DFT results

Crystal, Space group, Case, Theory, Remark, Result, experiment
HfVSn4, I4/mcm, -, r²SCAN, -, formation energy relative to the convex hull 105 meV/atom; cohesive energy 4.09 eV/atom; DOS at the Fermi level 0.42 per eV per atom; bare electronic specific heat coefficient γ 5.94 mJ/(mol K²); crystal density 8.61 g/cc; energy of formation including the spin-orbit interaction -0.077 eV/atom, -
Sr3ZnSn2, Pnma, -, r²SCAN, -, formation energy relative to the convex hull 34 meV/atom; cohesive energy 2.88 eV/atom; DOS at the Fermi level 0.37 per eV per atom; bare electronic specific heat coefficient γ 5.28 mJ/(mol K²); crystal density 4.62 g/cc; energy of formation including the spin-orbit interaction -0.654 eV/atom, -
SnTe2, P-3m1, -, "r2SCAN+rVV10, harmonic", relaxed again to a c axis 15% longer than its try's, "highest phonon frequency calculated with r2SCAN 188 cm^-1; DFT (r2SCAN) vibrational entropy at T = 298 K 144.0 J/(mol K); largest imaginary phonon frequency from dispersion-corrected r2SCAN (given as negative, 0 if none) 0 cm^-1", -
LaCu2Al2, I4/mmm, -, r²SCAN, -, formation energy relative to the convex hull 19 meV/atom; cohesive energy 4.20 eV/atom; DOS at the Fermi level 0.56 per eV per atom; bare electronic specific heat coefficient γ 6.65 mJ/(mol K²); crystal density 5.70 g/cc, -
La4MgZn2, R-3m, -, r²SCAN, -, formation energy relative to the convex hull 76 meV/atom; cohesive energy 3.07 eV/atom; DOS at the Fermi level 1.02 per eV per atom; bare electronic specific heat coefficient γ 16.87 mJ/(mol K²); crystal density 5.69 g/cc, -
Na4LiPa3Se8, R-3m, -, r2SCAN+rVV10, -, formation energy relative to the convex hull 34 meV/atom; cohesive energy 4.55 eV/atom; DOS at the Fermi level 0.42 per eV per atom; bare electronic specific heat coefficient γ 15.7 mJ/(mol K²); crystal density 5.82 g/cc; energy of formation including the spin-orbit interaction -1.531 eV/atom, -
Ti3SiCN, P-3m1, -, r²SCAN, -, formation energy relative to the convex hull 51 meV/atom; cohesive energy 6.41 eV/atom; DOS at the Fermi level 0.26 per eV per atom; bare electronic specific heat coefficient γ 3.72 mJ/(mol K²); crystal density 4.70 g/cc, -
SrPd2Si2, I4/mmm, -, r²SCAN, -, formation energy relative to the convex hull 0.0 meV/atom; cohesive energy 4.63 eV/atom; DOS at the Fermi level 0.54 per eV per atom; bare electronic specific heat coefficient γ 6.40 mJ/(mol K²); crystal density 6.40 g/cc, -
NiSi2, Fm-3m, +3.6% biaxial strain in the (111) plane, PBEsol+DMFT, -, electronic heat capacity coefficient 2.385 mJ/(mol K²), -
Sb2S3, C2/m, -, r2SCAN+rVV10, -, Cv (T = 50 K) 41.5 J/(mol K); Cv (T = 100 K) 77.0 J/(mol K); Cv (T = 200 K) 107.0 J/(mol K); Cv (T = 298 K) 116.0 J/(mol K); Cv (T = 600 K) 122.5 J/(mol K); Cv (T = 1000 K) 124.0 J/(mol K), Sb2S3 (Pnma): heat capacity = 124 J/(mol K) (300 K)
Y8Si3PTe3, R-3m, -, r2SCAN+rVV10, -, formation energy relative to the convex hull 93 meV/atom; cohesive energy 5.27 eV/atom; DOS at the Fermi level 0.36 per eV per atom; bare electronic specific heat coefficient γ 12.6 mJ/(mol K²); crystal density 4.78 g/cc; energy of formation including the spin-orbit interaction -1.253 eV/atom, -
MnH2C6O4S, C2/c, -, r2SCAN+rVV10, -, S_vib(50 K) 18 J/(mol K); S_vib(100 K) 56 J/(mol K); S_vib(200 K) 127 J/(mol K); S_vib(298 K) 189 J/(mol K); S_vib(600 K) 343 J/(mol K); S_vib(1000 K) 487 J/(mol K), -
Ba2Sc2Si2O, I4/mmm, -, r2SCAN+rVV10, -, formation energy relative to the convex hull 0.0 meV/atom; cohesive energy 5.07 eV/atom; DOS at the Fermi level 0.014 per eV per atom; bare electronic specific heat coefficient γ 0.21 mJ/(mol K²); crystal density 4.27 g/cc, -
Ca3CdZnAs2S2, R3m, -, "r2SCAN+rVV10, harmonic, at constant volume", -, r2SCAN harmonic phonon heat capacity at 298 K 211.5 J/(mol K), -
MgMnPt2, P4/mmm, -, r²SCAN, -, formation energy relative to the convex hull 16 meV/atom; cohesive energy 4.90 eV/atom; DOS at the Fermi level 0.20 per eV per atom; bare electronic specific heat coefficient γ 1.88 mJ/(mol K²); crystal density 12.89 g/cc; energy of formation including the spin-orbit interaction -0.788 eV/atom, -
spinel Y2CdSe4, Fd-3m, -, r2SCAN+rVV10, -, S_vib(50 K) 39.2 J/(mol K); S_vib(100 K) 107.8 J/(mol K); S_vib(200 K) 209.3 J/(mol K); S_vib(298 K) 275.1 J/(mol K); S_vib(600 K) 394.1 J/(mol K); S_vib(1000 K) 483.0 J/(mol K), -
BiPO4, P21/m, -, r²SCAN, -, S_vib(50 K) 13.2 J/(mol K); S_vib(100 K) 39.6 J/(mol K); S_vib(200 K) 86.4 J/(mol K); S_vib(298 K) 123.6 J/(mol K); S_vib(600 K) 206.4 J/(mol K); S_vib(1000 K) 276.6 J/(mol K), "BiPO4 (monoclinic, P21/c): standard entropy = 123 J/(mol K)"
BaAs2P, C2/m, -, r2SCAN+rVV10, -, S_vib(50 K) 21.6 J/(mol K); S_vib(100 K) 57.2 J/(mol K); S_vib(200 K) 110.0 J/(mol K); S_vib(298 K) 146.0 J/(mol K); S_vib(600 K) 212.8 J/(mol K); S_vib(1000 K) 263.2 J/(mol K), -
Pd6Zn5Si, Immm, -, r²SCAN, -, formation energy relative to the convex hull 14 meV/atom; cohesive energy 3.62 eV/atom; DOS at the Fermi level 0.35 per eV per atom; bare electronic specific heat coefficient γ 10.0 mJ/(mol K²); crystal density 9.90 g/cc, -
LaOsGeSi, P2_1/m, -, r²SCAN, -, formation energy relative to the convex hull 0.0 meV/atom; cohesive energy 5.95 eV/atom; DOS at the Fermi level 0.37 per eV per atom; bare electronic specific heat coefficient γ 3.48 mJ/(mol K²); crystal density 8.98 g/cc; energy of formation including the spin-orbit interaction -0.790 eV/atom, -
B2 YMg, Pm-3m, -, r²SCAN, -, Cv (T = 50 K) 17.0 J/(mol K); Cv (T = 100 K) 33.8 J/(mol K); Cv (T = 200 K) 44.8 J/(mol K); Cv (T = 298 K) 47.4 J/(mol K); Cv (T = 600 K) 49.2 J/(mol K); Cv (T = 1000 K) 49.6 J/(mol K), -
RbKFe2Si2O8, P2_1, -, "a learned potential, harmonic, at constant volume, without any electrons' part, on a structure that the potential relaxed and DFT didn't", -, harmonic phonon heat capacity at 298 K calculated with a machine-learned potential 249 J/(mol K), -
HfVW2, F-43m, -, PBEsol+DMFT, -, electronic heat capacity coefficient 14.468 mJ/(mol K²), -
Ca2Ni5Zn12, R-3m, -, r²SCAN, -, formation energy relative to the convex hull 33 meV/atom; cohesive energy 2.63 eV/atom; DOS at the Fermi level 0.47 per eV per atom; bare electronic specific heat coefficient γ 21.1 mJ/(mol K²); crystal density 6.94 g/cc, -
BaSr2Te3, P-3m1, -, r²SCAN, -, entropy S at T = 298.15 K 284.22 J/(mol K), -
La3Mg3PdAu2, P-62m, -, r²SCAN, -, formation energy relative to the convex hull 6 meV/atom; cohesive energy 3.78 eV/atom; DOS at the Fermi level 0.81 per eV per atom; bare electronic specific heat coefficient γ 17.28 mJ/(mol K²); crystal density 7.30 g/cc; energy of formation including the spin-orbit interaction -0.702 eV/atom, -
NiCuSb2, P-3m1, +2% biaxial strain in the (11-20) plane, PBEsol+DMFT, -, electronic heat capacity coefficient 3.880 mJ/(mol K²), -
Ti3Mn2Ru, P4/mmm, -, PBEsol+DMFT, -, electronic heat capacity coefficient 15.816 mJ/(mol K²), -
HfCo2Au, P4/mmm, -, PBEsol+DMFT, -, electronic heat capacity coefficient 25.516 mJ/(mol K²), -
La2AsS, P4/mmm, -, r2SCAN+rVV10, -, formation energy relative to the convex hull 4 meV/atom; cohesive energy 5.82 eV/atom; DOS at the Fermi level 0.37 per eV per atom; bare electronic specific heat coefficient γ 3.48 mJ/(mol K²); crystal density 5.84 g/cc, -
Pu3O5N, C2/c, -, r2SCAN+U, -, formation energy relative to the convex hull 90 meV/atom; DOS at the Fermi level 0.03 per eV per atom; bare electronic specific heat coefficient γ 0.63 mJ/(mol K²); crystal density 11.69 g/cc; density of states at the Fermi level with spin-orbit coupling 0.016 per eV per atom, -
Ag2HgSnTe2S2, C2, -, r2SCAN+rVV10, -, Cv (T = 50 K) 97.6 J/(mol K); Cv (T = 100 K) 147.2 J/(mol K); Cv (T = 200 K) 181.6 J/(mol K); Cv (T = 298 K) 190.4 J/(mol K); Cv (T = 600 K) 197.6 J/(mol K); Cv (T = 1000 K) 198.4 J/(mol K), -